{"compound": "Sc3AlN4", "space_group": "Pm-3m", "method": "SevenNet-0 (machine-learned potential)", "bulk modulus [GPa]": 215}
{"compound": "RhPtAgAl3", "space_group": "P4mm, no. 99", "method": "PET-OMat-S (machine-learned potential)", "bulk modulus [GPa]": 138}
{"compound": "B4P3N", "space_group": "P-43m", "method": "DFT-PBEsol", "bulk modulus [GPa]": 196}
{"compound": "AlB2-type hafnium diboride", "space_group": "P6/mmm, no. 191", "method": "PET-MAD-S 1.6 (machine-learned potential)", "bulk modulus [GPa]": 190, "measured": "bulk modulus = 222 GPa"}